| formula | space group | case | theory | remark | result |
|---|---|---|---|---|---|
| β-Ga2O3 | C2/m | Be on Ga's site next to N on O's site | DFT-HSE06 | Be_Ga–N_O(+1) is lower with its parts further apart | metastable transition level above valence band (+1/0) 2.17 eV; metastable transition level below conduction band (+1/0) 2.01 eV |
| Co₃MoW₂ | Pmm2 | at 1.5 GPa | DFT-PBEsol | - | volume 12.8 Å³/atom |
| Mg2CdSe3 | Cc | - | r2SCAN and r2SCAN+rVV10 | - | refractive indices for light polarised (along b) 2.194; refractive indices for light polarised (at θ = 83° from z and φ = 180° from x) 2.196; refractive indices for light polarised (at θ = 7° from z and φ = 0° from x) 2.200 |
| PbGeO₃ (lead metagermanate) | R3̄ | - | DFT-r2SCAN | - | energy of formation -1.65 eV/atom |
| La₃N₆TaZr₂ | C2/m | - | DFT-r2SCAN | - | quadrupole coupling size (Ta) 325 MHz; highest NQR line (Ta) 68.7 MHz |
| CdI2-type titanium dichloride | P3̄m1 | - | DFT-HSE06 | - | computed least direct gap 2.84 eV |
| Cu₂RhZr | I4/mmm | - | DFT-r2SCAN | - | plasma frequency 4.71 eV; rms Fermi velocity 6.02 ×10⁵ m/s; resistivity times mean free path 15.2 ×10⁻¹⁶ Ω m²; lowest plasma frequency 3.80 eV; highest plasma frequency 5.11 eV; resistivity times mean free path along best axis 13.1 ×10⁻¹⁶ Ω m² |
| BaMn₆O₁₂ | C2/m | - | DFT-HSE06 | - | computed band gap 2.02 eV |
| Rb2PbGeBr6 | R-3 | at 3 GPa | DFT-PBEsol | - | lowest optical phonon at the zone centre (negative if imaginary) 12.19 cm⁻¹ |
| GeS₄Sc₅ | - | (110) slab, about 12 Å thick ({210} on the underlying cubic axes), with Lu for the outermost Sc | mBEEF | - | density of states within about 0.2 eV of the Fermi level 0.461 states/eV per atom |
| Cu₂LaNSn | Cmcm | - | DFT-r2SCAN | - | nearest neighbours (Cu–N) 1.95 Å; nearest neighbours (La–N) 2.59 Å; nearest neighbours (Cu–Sn) 2.65 Å |
| As₂CdK₄ | R3̄m | - | r2SCAN+rVV10 and r2SCAN | - | strongest infrared line 261 cm-1; strongest infrared line's intensity 234 km/mol; total infrared intensity 717 km/mol; highest polar longitudinal frequency 276 cm-1 |
| Mo₂N (001) (I4₁/amd)/LaMg₂ (100) (Fd3̄m) junction | - | - | r2SCAN+rVV10 | - | work of separation 2.68 J/m²; shortest distance across 2.06 Å; contact potential 0.14 eV |
| NbRb₃SeTe₃ | R3m | -2.4% biaxial strain in the (0001) plane | DFT-PBEsol | - | volume 38.9 Å³/atom |
| MnMoTa₄ | P4/mmm | - | DFT-r2SCAN | - | states at the Fermi level per eV per atom of its element (Ta 5d) 0.43; states at the Fermi level per eV per atom of its element (Mo 4d) 0.60; states at the Fermi level per eV per atom of its element (Mn 3d) 0.40 |
| a-Ge–Se (6 at.% Ge and 94 at.% Se) | - | - | r2SCAN with HSE06's shift | a learned potential made the glass; this method failed a lab check: Tauc gap, between like materials | computed Tauc gap 1.505 eV |